1. Pd(110)/1L-phosphorene junction: r2SCAN+rVV10 unrelaxed interfacial cleavage energy 2.747 J/m2, height of the monolayer above the substrate surface 1.802 angstrom, contact work function 4.837 eV, vacuum level with the sheet relative to that without it -0.169 eV
2. IrO₂(110)/1L-WSSe (Se side down) junction: r2SCAN+rVV10 unrelaxed interfacial cleavage energy 0.627 J/m2, height of the monolayer above the substrate surface 2.168 angstrom, contact work function 6.057 eV, vacuum level with the sheet relative to that without it -0.191 eV
3. Rh(100)/1L-α-In₂Se₃ (tetrahedral In down) junction: r2SCAN+rVV10 (remark: the sheet didn't stay whole) unrelaxed interfacial cleavage energy 2.97 J/m2, height of the monolayer above the substrate surface 1.93 angstrom, contact work function 5.22 eV, vacuum level with the sheet relative to that without it 0.127 eV
4. monolayer ZrSe2 on Pb(111): r2SCAN+rVV10 unrelaxed interfacial cleavage energy 0.535 J/m2, height of the monolayer above the substrate surface 3.118 angstrom, contact work function 3.865 eV, vacuum level with the sheet relative to that without it 1.219 eV